Simulation summary

N12 predicts that neutral interstitial xenon (Xe_i) in Sr2IrCu3Ga4 (space group P-4m2) (30-site supercell) has an electronic DOS in a window of about ±0.4 eV centered on the Fermi energy of 0.446 states/eV per atom.
HSE06 hybrid DFT gives FrKF4 (space group C2/c) a largest unsigned sphere-projected magnetic moment among fluorine sites of 0.48 Bohr magnetons.
r2SCAN meta-GGA gives Sr2Ge (space group P63/mmc) an EFG Vzz (Ge) of 4.39 ×10²¹ V/m², an EFG asymmetry parameter η at the Ge site of 0.00, a magnitude of the Ge quadrupole coupling constant of 20.8 MHz and a highest NQR transition frequency for Ge of 3.47 MHz.
r2SCAN meta-GGA predicts that BiCu7O12 (space group Im-3) has a Néel temperature of 495 K, a TMF of 678 K, a Curie-Weiss temperature θCW of -682 K, an energy span of the magnon dispersion of 347 meV and a maximum spin wave speed c_max of 110 km s⁻¹.
HSE06 hybrid DFT gives C on O's site in amorphous SrTiO3 (mean over sites) (remark: this method missed its lab check; a learned potential made the glass) a vertical defect level above Ev, charge state -2 to -1 of 2.15 eV and a vertical defect level below Ec, charge state -2 to -1 of 2.66 eV.
r2SCAN with HSE06 band edges predicts that a fluorine-for-sulfur substitution (F_S) in Sc2S3 (space group P-1) (Wyckoff position 2i (0.35, 0.22, 0.38)) has a transition level ε(+/0) measured from the VBM of 2.19 eV and a transition level ε(+/0) measured down from the CBM of 0.04 eV.
r2SCAN+rVV10 gives Fm-3m HfN(100) on Fm-3m TiN(100), fit 2 a work of separation W_sep of 1.53 J/m2, a shortest distance across the interface of 2.31 Å and a work function of the film minus that of the substrate of -0.590 eV.
r2SCAN+U gives FrTiVF6 (space group Imma) an energy above the convex hull of 0.0 meV per atom, a D_calc of 4.81 g cm⁻³ and a formation energy per atom including spin-orbit coupling of -3.363 eV atom⁻¹.
r2SCAN meta-GGA predicts that Ac2Zn6Si3 (space group P-62m) has a lightness in the CIE L*a*b* color space of 81, an a* coordinate in CIELAB color space of -1, a color parameter b* of -2 and a CIELAB chroma of 2.
HSE06 hybrid DFT predicts that Rb2AlGaSe3S (space group P1) has an atomic volume of 32 Å3/atom.
r2SCAN meta-GGA gives NaLiHfO3 (space group C2/c) a magnetic moment per atom of 0.0 μB per atom.
r2SCAN meta-GGA gives TaNb3Ir4 (space group Pmma) an average imaginary part of the interband relative permittivity (800–2500 nm) of 44.
r2SCAN meta-GGA predicts that Nb3VMn4 (space group P4/mmm) has an E_form of 0.0 eV atom⁻¹.
r2SCAN meta-GGA gives Sc2P3N7 (space group P-421m) (at 300 K) a median MFP of heat-carrying phonons of 55 nm, a thermal-conductivity-weighted median phonon group velocity of 5.7 km s⁻¹ and a thermal-conductivity-weighted median phonon lifetime of 11 ps.
r2SCAN meta-GGA predicts that a (001)-oriented Ag4Cu3F10 surface (space group I4/mmm) (terminated by CuF2 over AgF, CuF2 and Ag and, on the other side, terminated by AgF over CuF2 and Ag) has an average surface energy of the two slab faces of 0.45 J/m2 and a half the trace of the mean surface stress tensor (tensile positive) of 1.1 N/m.
r2SCAN with HSE06 band edges gives an aluminum-for-zinc substitution (Al_Zn) in Mg3ZnS4 (space group P-43m) a transition level ε(+/0) measured from the VBM of 4.02 eV, a transition level ε(+/0) measured down from the CBM of 0.08 eV, a transition level ε(0/-) measured from the VBM of 4.10 eV and a transition level ε(0/-) measured down from the CBM of 0.00 eV.